Ba2TiGe2O8 in Cmm2 by PBE0 → electronic permittivity 3.09
Pt7Ag3 in Amm2 by DFT (r2SCAN) → states at Fermi level with spin-orbit coupling 0.92 per eV per atom
Sr4MgFe2O6S2 in P-4m2 by hybrid DFT (HSE06) → theoretical least direct gap 3.72 eV
Zn7S3Te4 in Imm2 by r²SCAN+rVV10 → theoretical band gap 1.09 eV
KPaS2 in R-3m by r²SCAN+rVV10 → permittivity at 633 nm (ε1) 1.5, permittivity at 633 nm (ε2) 5.7
W impurity at the Ni site of the NiSi(010)/Si(001) heterointerface, incorporated dose: 0.84x10^14 at/cm2 by DFT (r2SCAN) (remark: an idealized interface; this method failed its lab check) → segregation energy (from the interior of NiSi) -0.48 eV, shift of the electron barrier (doped less clean) 0.03 eV
CaYAuTe3 in Pnma by r²SCAN+rVV10 → electron mass (along b) 0.29 m_e, electron mass (along a) 0.77 m_e, electron mass (along c) 1.1 m_e
Sb2O5 in C2/c, free carriers (electrons) by r²SCAN + spin-orbit coupling → Seebeck coefficient at 300 K (doping 1e+18 per cm³) -319 μV/K, Seebeck coefficient at 300 K (doping 1e+19 per cm³) -141 μV/K, Seebeck coefficient at 300 K (doping 1e+20 per cm³) -38 μV/K
MgNi2Al in P4/mmm by PET-OMAD-S (machine-learned potential) → shear modulus (Hill average) 46.79 GPa, Young's modulus (Hill average) 124.9 GPa, elastic constant C11 234.9 GPa, elastic constant C12 26.26 GPa, elastic constant C13 116.0 GPa, elastic constant C33 148.3 GPa
PtAu2Al6 in I4/mmm by r²SCAN, for the best-conducting or the mean polarisation → energy of the lowest plasmon for the best-conducting or the mean polarisation 2.59 eV
Ti2NiPdCu2Ga2 in P-4m2 by DFT (r2SCAN) → unscreened plasma energy of free electrons 3.04 eV, least unscreened plasma energy over polarisations 2.95 eV, lowest plasmon 14.95 eV, sunlight absorbed by an opaque piece 49 %, daylight through a 10 nm film 31 %, width of hyperbolic range 0.00 eV
LaCoSn5 in P4/mmm by DFT (r2SCAN) → quadrupole coupling size (Co) 5.82 MHz, highest NQR line (Co) 1.24 MHz